Calculated properties

MgAl$_{2}$C$_{2}$ (0001) [P$\bar{3}$m1] deposited on ZnGa$_{2}$O$_{4}$ (111) [Fd$\bar{3}$m] by r²SCAN+rVV10 → work per unit area to separate the interface into two free surfaces 2.23 J/m², shortest interfacial contact distance 1.90 Å, potential step due to the interface dipole 0.905 eV
SnAs4Te7 [P-3m1] by r²SCAN+rVV10 → occupation n_4p per As atom 3.0, mean energy of the filled arsenic 4p states measured from the valence band edge -4.30 eV, occupation n_5s per Te atom 1.9, mean energy of the filled tellurium 5s states measured from the valence band edge -11.36 eV, occupation n_5p per Te atom 4.1, mean energy of the filled tellurium 5p states measured from the valence band edge -2.97 eV
KPb2MoF8 [P2/m] by r²SCAN+U → electron effective mass m* 0.95 mₑ
Al$_{3}$NiY [Pnma], uniaxial strain ∥ [010]: +0.75% by r²SCAN → volume 17.4 Å³/atom
BaPtZnSn2 [P4/nmm] by r²SCAN → electronic density of states at the Fermi level N(E$_{F}$) 0.37 per eV per atom
Zr2Ir6B [Fm-3m] by r²SCAN → shortest Ir–B bond length 2.08 Å, shortest Zr–Ir bond length 2.85 Å
Co$_{3}$Ni$_{3}$Se$_{8}$ [R$\bar{3}$m] by r²SCAN → worst-axis ρ$_{0λ}$ 21.8 ×10⁻¹⁶ Ω m²
MoHfCa$_{2}$O$_{6}$ [P2$_{1}$/c] by r²SCAN+U → electron DOS mass m$_{de}$ 13 mₑ, effective DOS N$_{c}$ (T = 300 K) 1.2e+21 cm^-3, splitting between the lowest CB and the next like-spin CB 0.00 eV, hole effective mass 4.6 mₑ, density-of-states mass m$_{d}$* for holes 7.8 mₑ, valence band effective density of states N$_{v}$ at 300 K 5.4e+20 cm^-3